Computed values

Compound & Space group & System & Method & Result \\
\hline
pyrite-type OsS₂ (110) surface & Pa3̄ & S-terminated, with Os₂S₂ beneath & r2SCAN & occupied surface-state energy referenced to the valence band top 0.30 eV; direction-averaged surface stress (tensile positive) 0.1 N/m \\
Ba₂YAuO₆ & Fm3̄m & - & PBEsol & lowest optical phonon frequency at Γ (imaginary shown as negative) 27.43 cm⁻¹; relative permittivity ε_r (electronic contribution, averaged over directions) 5.685; orientation-averaged phonon thermal conductivity at 300 K 3.865 W/m·K; average lattice thermal conductivity of the isotopically pure crystal at 300 K 3.875 W/m·K; polarization-averaged long-wavelength refractive index 2.384; signed birefringence (n_ε − n_ω) 0.000 \\
Ac2AsH2I & P-3m1 & - & r2SCAN & E_hull 0.0 meV per atom; energy of cohesion 3.98 eV atom⁻¹; crystal density 7.35 g/cm3; ΔH_f (incl. SOC) -1.333 eV atom⁻¹ \\
Ag₂CdSiSeS₃ & Cm & - & r2SCAN & elastic tensor component C44 21.6 GPa; elastic tensor component C55 17.5 GPa; elastic tensor component C66 10.6 GPa; elastic tensor component C15 0.0 GPa; elastic tensor component C25 1.3 GPa; elastic tensor component C35 1.4 GPa \\